Calculated properties

[DFT-PBE] Ba2TiNbO6 (#123): volume of the unit cell = 136.3 Å³, number of formula units Z = 1